DFT results

We ran r²SCAN on BaIn2Ge2 (P-3m1) and found that its electric field gradient (EFG) Vzz at barium nuclei is -0.41 ×10²¹ V/m², its quadrupole asymmetry parameter for barium is 0.00, its Ba quadrupolar coupling magnitude is 2.31 MHz, its highest pure quadrupole resonance frequency of barium is 1.16 MHz, its electric field gradient (EFG) Vzz at indium nuclei is 2.66 ×10²¹ V/m² and its quadrupole asymmetry parameter for indium is 0.00. We ran r2SCAN+U+rVV10 on FeO6Se2Tl2 (#12) and found that its AFM–PM transition temperature TN is 1.4 K, its magnetic ordering temperature in the mean-field approximation is 7.7 K and its ΘCW is -8.7 K. When Tm3Pt4 (R-3) is calculated with r²SCAN, the stiffness matrix element C15 is -3.9 GPa. We ran r²SCAN on AgRu2Sc3 (#123) and found that its resistivity–mean free path product along the worst axis is 19.6 ×10⁻¹⁶ Ω m². When Ca3Zn3Al (Cmcm) is calculated with r²SCAN, the mean Bader atomic volume of calcium is 16.1 Å3, the mean Bader atomic volume of zinc is 30.3 Å3 and the mean Bader atomic volume of aluminum is 27.1 Å3. We ran r²SCAN on AuCa2Pd4Sn3 (#115) and found that its dNN(Pd–Sn) is 2.58 Å, its dNN(Pd–Au) is 2.76 Å and its dNN(Ca–Pd) is 3.18 Å. We ran HSE06 with r2SCAN's spin-orbit shift on HfSe3 on HfS3 and found that its calculated band gap of HfS3 is 1.937 eV and its calculated band gap of HfSe3 is 1.053 eV. When a (010)-oriented surface of thortveitite-type magnesium pyroarsenate (Mg-terminated, with 2 O beneath, from the bulk band edges) is calculated with HSE06, the surface ionization energy is 8.54 eV.